Calculated properties

## KCuSe in P63/mmc
r2SCAN+rVV10 results
total magnetic moment per formula unit: 0.00 μB

## rhombohedral Zn4P2Se in R-3m
r2SCANh results
magnetic moment: 0.00 μB/formula unit

## hexagonal Zr2As in P63/mmc
r2SCAN results
magnetic moment: 0.00 μB/formula unit

## ZrCr4N5 in R-3m
r2SCAN results
remark: other calculations of this phase find no net moment
total magnetic moment: 11.09 μB/formula unit

## monoclinic BaIn2BiSb in P21/m
r2SCAN+rVV10 results
magnetic moment per formula unit: 0.00 μB

## Ta3GaC2 in P63/mmc
r2SCAN results
total spin moment per formula unit: 0.00 μB

## Na2VMo2O8 in P-1
r2SCAN results
remark: another spin order may be lower
net moment per formula unit: 3.0 μB

## tetragonal GeNbO4 in I41md
r2SCAN results
total magnetization per formula unit: 0.00 Bohr magnetons